Computed values

compound & symmetry & theory & remark & configurational energy (P2/m ordering taken as zero) [meV per atom] \\
\hline
orthorhombic PbSn₂HgSe₄ & Cmmm & hybrid DFT (HSE06) & doubtful: it includes the strain energy of another functional's geometry & -4.659 \\